Within r²SCAN+rVV10, rhombohedral ZnIn2S4 (R3m) is found to have an EFG tensor eigenvalue Vzz for Zn of 8.46 ×10²¹ V/m², a ηQ(Zn) of 0.00, a magnitude of CQ(Zn) of 25.0 MHz and a max. NQR freq. (Zn) of 7.49 MHz.
Within r2SCAN meta-GGA, YLa3O6 (Ia-3) is found to have an EFG tensor eigenvalue Vzz for O of 1.86 ×10²¹ V/m², a ηQ(O) of 0.11, a magnitude of CQ(O) of 1.15 MHz and a max. NQR freq. (O) of 0.344 MHz.
AgMgCrF6 (P-31c) was studied in r²SCAN+U, where its EFG tensor eigenvalue Vzz for Ag equals -1.91 ×10²¹ V/m², its ηQ(Ag) equals 0.00, its EFG tensor eigenvalue Vzz for Mg equals 0.67 ×10²¹ V/m², its ηQ(Mg) equals 0.00, its magnitude of CQ(Mg) equals 3.22 MHz and its max. NQR freq. (Mg) equals 0.965 MHz.
Within r2SCAN meta-GGA, AmCs2O2F4 (C2/m) is found to have an EFG tensor eigenvalue Vzz for Cs of -3.44 ×10²¹ V/m², a ηQ(Cs) of 0.74, a magnitude of CQ(Cs) of 0.286 MHz, a max. NQR freq. (Cs) of 0.058 MHz, an EFG tensor eigenvalue Vzz for O of 4.32 ×10²¹ V/m² and a ηQ(O) of 0.21.